Formula & Symmetry & Method & Result \\
\hline
Hf4RhPd & Cmmm & DFT (r2SCAN) & V$_{zz}$(Rh) -3.45 ×10²¹ V/m²; asymmetry parameter η of the Rh EFG tensor 0.02; V$_{zz}$(Pd) -5.67 ×10²¹ V/m²; asymmetry parameter η of the Pd EFG tensor 0.00; Pd NQCC (absolute value) 90.5 MHz; position of the highest-frequency peak in the palladium NQR spectrum 27.1 MHz \\
Bi$_2$Te$_3$ & R-3c & r2SCAN+rVV10 & V$_{zz}$(Bi) -0.103 ×10²¹ V/m²; asymmetry parameter η of the Bi EFG tensor 0.00; Bi NQCC (absolute value) 1.05 MHz; position of the highest-frequency peak in the bismuth NQR spectrum 0.175 MHz; V$_{zz}$(Te) -25.4 ×10²¹ V/m²; asymmetry parameter η of the Te EFG tensor 0.18 \\
C24H26Cl2CoN4O16 & P-1 & r2SCAN+rVV10 & V$_{zz}$(Co) -12.6 ×10²¹ V/m²; asymmetry parameter η of the Co EFG tensor 0.20; Co NQCC (absolute value) 128 MHz; position of the highest-frequency peak in the cobalt NQR spectrum 27.4 MHz; V$_{zz}$(Cl) 1.03 ×10²¹ V/m²; asymmetry parameter η of the Cl EFG tensor 0.89 \\
AgBiSeS & P6$_3$mc & r2SCAN+rVV10 & V$_{zz}$(Se) -0.92 ×10²¹ V/m²; asymmetry parameter η of the Se EFG tensor 0.00; V$_{zz}$(S) -0.061 ×10²¹ V/m²; asymmetry parameter η of the S EFG tensor 0.00; S NQCC (absolute value) 0.102 MHz; position of the highest-frequency peak in the sulfur NQR spectrum 0.051 MHz \\
Ba2MgGa3 & Cm & DFT (r2SCAN) & V$_{zz}$(Mg) 0.33 ×10²¹ V/m²; asymmetry parameter η of the Mg EFG tensor 0.03; Mg NQCC (absolute value) 1.61 MHz; position of the highest-frequency peak in the magnesium NQR spectrum 0.482 MHz \\
Ag$_2$MgSnTe$_4$ & I-42m & r2SCAN+rVV10 & V$_{zz}$(Ag) -1.66 ×10²¹ V/m²; asymmetry parameter η of the Ag EFG tensor 0.00; V$_{zz}$(Mg) 0.34 ×10²¹ V/m²; asymmetry parameter η of the Mg EFG tensor 0.00; Mg NQCC (absolute value) 1.62 MHz; position of the highest-frequency peak in the magnesium NQR spectrum 0.485 MHz \\
Ba$_2$RuPtGa$_6$ & R-3m & DFT (r2SCAN) & V$_{zz}$(Ga) -12.1 ×10²¹ V/m²; asymmetry parameter η of the Ga EFG tensor 0.31; Ga NQCC (absolute value) 50.1 MHz; position of the highest-frequency peak in the gallium NQR spectrum 25.4 MHz \\
Cu$_7$Ag & Cmmm & DFT (r2SCAN) & V$_{zz}$(Ag) 0.84 ×10²¹ V/m²; asymmetry parameter η of the Ag EFG tensor 0.32 \\
BiInTeS$_2$ & P2$_1$/m & r2SCAN+rVV10 & V$_{zz}$(Bi) 22.4 ×10²¹ V/m²; asymmetry parameter η of the Bi EFG tensor 0.96; Bi NQCC (absolute value) 228 MHz; position of the highest-frequency peak in the bismuth NQR spectrum 35.1 MHz; V$_{zz}$(In) -13.5 ×10²¹ V/m²; asymmetry parameter η of the In EFG tensor 0.29 \\
Na$_{10}$Se$_4$S & I4/m & r2SCAN+rVV10 & V$_{zz}$(Se) -0.55 ×10²¹ V/m²; asymmetry parameter η of the Se EFG tensor 0.95; V$_{zz}$(S) -0.015 ×10²¹ V/m²; asymmetry parameter η of the S EFG tensor 0.00; S NQCC (absolute value) 0.025 MHz; position of the highest-frequency peak in the sulfur NQR spectrum 0.013 MHz \\
TlCuScBr6 & C2 & r2SCAN+U+rVV10 & V$_{zz}$(Tl) -2.48 ×10²¹ V/m²; asymmetry parameter η of the Tl EFG tensor 0.91; V$_{zz}$(Cu) -11.2 ×10²¹ V/m²; asymmetry parameter η of the Cu EFG tensor 0.00; Cu NQCC (absolute value) 59.7 MHz; position of the highest-frequency peak in the copper NQR spectrum 29.8 MHz \\
Y$_2$IrSi$_3$ & P6$_3$/mmc & DFT (r2SCAN) & V$_{zz}$(Si) -2.07 ×10²¹ V/m² \\